Computed values

| Formula | Space group | Method | Result |
|---|---|---|---|
| Lu2SnTe4 | P2/c | r2SCAN+rVV10 | cell volume (Z = 2) 453.2 Å³ |
| MgCd3Zn2Te6 | P3m1 | WC | unit cell volume (12 atoms) 381.1 Å³; volume per atom 31.76 Å³ |
| MnPbSr2Te4 | P2/m | optPBE-vdW | cell volume 275.1 Å³; number of formula units Z 1 |
| LiSbTe2 | C2/m | MACE-MPA-0 (machine-learned potential) | unit cell volume 229.9 Å³; number of formula units Z 2 |
| Ga3LaZn2 | P6/mmm | DFT (r2SCAN) | conventional cell volume (Z = 1) 113.4 Å³ |
| OSc6Zr2 | P-3m1 | DFT (r2SCAN) | volume of the conventional unit cell (9 atoms) 193.1 Å³ |
| ZrF4 | Fdd2 | DFT (r2SCAN) | volume of the conventional unit cell 588.6 Å³; number of atoms in the cell 40 |
| Br5ClCs2Pu | I4mm | r2SCAN+rVV10 | conventional cell volume 644.2 Å³; number of atoms in the cell 18 |
| AlO4W | P2_1/m | r2SCAN+U | cell volume (24 atoms) 277.9 Å³ |
| MgNi2Te3 | P6_322 | hybrid DFT (HSE06) | conventional cell volume 246.7 Å³; number of atoms in the cell 12 |
| Bi2O6Sr | P-31m | r2SCANh | cell volume V 142.7 Å³; number of atoms in the cell 9; volume per atom 15.85 Å³ |
| antifluorite Mg2Sn | Fm-3m | MS2 | unit cell volume (Z = 4) 310.0 Å³ |